DFT results

r²SCAN-L run on LaY2NC2 (P-3m1) finished: density of states within about 0.2 eV of the Fermi level = 1.067 states/eV per atom
PET-OMat-S (machine-learned potential) run on ScMnPd₆ (P4/mmm) finished: shear modulus (Hill average) = 52.22 GPa, Young's modulus (Hill average) = 139.0 GPa, elastic constant C11 = 173.5 GPa, elastic constant C12 = 118.5 GPa, elastic constant C13 = 119.6 GPa, elastic constant C33 = 172.8 GPa
r²SCAN run on Bi2TeS2 (Pnma) finished: density = 6.35 g/cm³, energy above competing phases = 42 meV/atom, cohesive energy = 2.89 eV/atom
HSE run on Al₄SnO₇ (Pmn2₁), Si_Al, 4b (0.12, 0.17, 0) finished: transition level above valence band (+1/0) = 3.88 eV, transition level below conduction band (+1/0) = 0.78 eV
r²SCAN run on YNiCu2Ga (Imm2) finished: states at the Fermi level per eV per atom of its element (Y 4d) = 0.72, states at the Fermi level per eV per atom of its element (Ni 3d) = 0.58, states at the Fermi level per eV per atom of its element (Cu 3d) = 0.12, states at the Fermi level per eV per atom of its element (Ga 4s) = 0.076, states at the Fermi level per eV per atom of its element (Ga 4p) = 0.58
r²SCAN+rVV10 run on tetragonal thallium indium diselenide finished: lowest optical vibration = 21 cm⁻¹, highest vibration at Γ, with the longitudinal shift = 235 cm⁻¹
r²SCAN+rVV10 run on film of fcc Al(100) on monoclinic ZrO₂(111) finished: shortest distance across = 1.81 Å, interface dipole = 0.99 eV
r²SCAN run on Ca₅YAg₆ (Cmmm) finished: unscreened plasma energy of free electrons = 5.04 eV, least unscreened plasma energy over polarisations = 4.56 eV, lowest plasmon = 7.16 eV, plasmonic quality −ε1/ε2 at 633 nm = 0.54, sunlight absorbed by an opaque piece = 31 %, daylight through a 10 nm film = 48 %
DD-RSH-CAM with spin-orbit coupling run on Ra₄OF₆ (P4₂/nmc) finished: theoretical band gap = 6.6 eV
HSEsol run on BaPbSe₂ (P4/mmm) finished: theoretical band gap = 1.5 eV
r²SCAN run on Sr₃AlO₄F (I4/mcm) finished: rms displacement along one axis (Sr, 0 K) = 4.1 pm, rms displacement along one axis (Sr, 300 K) = 8.5 pm
band alignment in G0W0 (on r²SCAN's bands) run on NaCaBr₃ (0001) (R-3) finished: surface ionisation energy by G0W0 at the most stable face = 10.48 eV, surface electron affinity by G0W0 = 3.04 eV
r²SCAN run on VNbWC₃ (I4mm) finished: lowest optical phonon at the zone centre (negative if imaginary) = 132.8 cm⁻¹
r²SCAN+rVV10 run on NaBr·2H2O (P21/c) finished: field gradient Vzz (Na) = -0.66 ×10²¹ V/m², field gradient's asymmetry (Na) = 0.58, quadrupole coupling size (Na) = 1.67 MHz, highest NQR line (Na) = 0.879 MHz, field gradient Vzz (Br) = 2.91 ×10²¹ V/m², field gradient's asymmetry (Br) = 0.36
r²SCAN run on Ta₂VC₂ (R-3m) finished: reflectance (450 nm) = 52 %, reflectance (550 nm) = 52 %, reflectance (633 nm) = 49 %, reflectance (650 nm) = 49 %
r²SCAN run on TiCuAgZn (F-43m) finished: permittivity at 633 nm (ε1) = -0.55, permittivity at 633 nm (ε2) = 15
r²SCAN run on Y₃Ir₂PdSn₃ (P-62m), 193Ir Mössbauer spectroscopy finished: isomer shift against Ir metal (Ir) = 0.64 mm/s
HSE run on AgZn₁₄Hf₁₃O₄₂ (P1) finished: theoretical band gap = 1.8 eV
r²SCAN+rVV10 run on silicon ditelluride (Pa-3), +1.6% [111] uniaxial strain finished: density of states within about 0.4 eV of the Fermi level = 0.562 states/eV per atom
r²SCAN+U and HSE06 run on ZrV3O9 (Cc) finished: largest shear thickness coupling k2 = 0.6 %, largest clamped film e31f = 0.25 C/m², largest harvesting figure = 0.48 GPa
MACE-MPA-0 (machine-learned potential) run on NbMoAs₄ (P2/c), (2,2) superlattice finished: bulk modulus = 144 GPa
r²SCAN+U run on Ba₂V₃F₁₂ (P-1) finished: energy above hull = 10 meV/atom, density = 4.65 g/cm³
r²SCAN run on BaPd₂Sn (Pnma) finished: ratio of the second-greatest to the greatest of the three principal plasma energies = 0.89, share of sunlight that a flat surface absorbs = 50 %, transmittance of daylight through a film 200 nm thick = 0.00 %, plasmonic quality −ε1/ε2 at 555 nm = 0.07, reflectance at 555 nm = 51 %, contrast of the reflectance between polarisations at 555 nm = 10 points
HSE06+BSE run on Föppl-structure lithium peroxide, (11-20) in-plane biaxial strain of +2% finished: binding energy of the lowest direct exciton = 2.561 eV
HSE run on NaTlCo₂Cl₈ (P-1) finished: sizes of the largest moments within atomic spheres (Co) = 2.92 μB, sizes of the largest moments within atomic spheres (Cl) = 0.18 μB
r²SCAN run on CaCoSi₃ (I4mm) finished: unscreened plasma energy of free electrons = 4.02 eV, least unscreened plasma energy over polarisations = 3.75 eV, lowest plasmon = 17.20 eV, plasmonic quality −ε1/ε2 at 633 nm = 0.03, sunlight absorbed by an opaque piece = 42 %, daylight through a 10 nm film = 25 %
HSE run on C40 niobium digermanide, Ge 3d5/2 core level finished: binding energy from the Fermi level = 28.88 eV
DFT-LDA run on rhombohedral lanthanum gallate (R-3c), Hg_Ga, substitution level 1/6 finished: net spin moment of the cell = 1 μB, largest spin moment on one atom = 0.170 μB
r²SCAN+U run on Rb₄Np₃O₁₀ (I4/mmm) finished: volume = 17 Å³/atom
r²SCAN run on ZrN/GaN(000-1) Schottky contact finished: interface energy = 0.62 J/m²
HSE run on NaScAt₄ (P2/m) finished: theoretical least direct gap = 2.14 eV, theoretical band gap with spin-orbit coupling = 1.28 eV, theoretical least direct gap with spin-orbit coupling = 1.28 eV
r²SCAN run on Pd₅Cu₄Au (P4/mmm) finished: states at the Fermi level per eV per atom of its element (Pd 4d) = 0.57, states at the Fermi level per eV per atom of its element (Cu 3d) = 0.48, states at the Fermi level per eV per atom of its element (Au 5d) = 0.25